crystal, space group, system, method, alloy formation energy relative to the end members [meV atom⁻¹], ΔH_mix/[x(1 − x)] [eV per shared site], ρ [g/cm³], volume in excess of the Vegard's law prediction [%]
Sn1−xSix (x = 0.033), Fd-3m, random alloy, r2SCAN, 15.6, 0.483, 5.53, -0.1